DFT results

hexagonal intermetallic Pt3In2 (P63/mmc, #194) by DFT-r2SCAN → total spin moment per formula unit 0.00 μB
orthorhombic MnScN2 (manganese scandium nitride) (Pmmn, #59) by DFT-r2SCAN → total spin moment per formula unit 0.00 μB
SrPt2Ga2 (P4/nmm) by DFT-r2SCAN → total spin moment per formula unit 0.00 μB
cubic intermetallic MgRh4Al3 (Im-3m, #229) by DFT-r2SCAN → total spin moment per formula unit 0.00 μB